palmierite (K2Pb(SO4)2) was studied in DFT (r2SCAN), where its theoretical min. direct gap (incl. SOC) equals 4.65 eV.
C12H18ClIrO (P-1, no. 2) was studied in r²SCAN+rVV10, where its theoretical min. direct gap (incl. SOC) equals 3.01 eV.
Rb2LiPbCl5 (Cmc21, no. 36) was studied in r²SCAN+rVV10, where its theoretical min. direct gap (incl. SOC) equals 3.44 eV.
(H3O)2HfF6 (C2/c) was studied in r²SCAN+rVV10, where its theoretical min. direct gap (incl. SOC) equals 7.96 eV.
K2LiReO4 (I-4, no. 82) was studied in DFT (r2SCAN), where its theoretical min. direct gap (incl. SOC) equals 1.92 eV.
Within r²SCAN+rVV10, Sr6SbAs2I3 (C2/m, no. 12) is found to have a theoretical min. direct gap (incl. SOC) of 1.68 eV.
C6H8Cu2I2N2 (P-1) was studied in r²SCAN+rVV10, where its theoretical min. direct gap (incl. SOC) equals 1.82 eV.
BaAg2SnSe2S2 (C2, no. 5) was studied in r²SCAN+rVV10, where its theoretical min. direct gap (incl. SOC) equals 0.89 eV.
Cu2MgSn3S8 (R-3m, no. 166) was studied in DFT (r2SCAN), where its theoretical min. direct gap (incl. SOC) equals 0.79 eV. When Cu2MgSn3S8 (cubic, Fd-3m) is measured, the band gap is 1.65 eV (powder).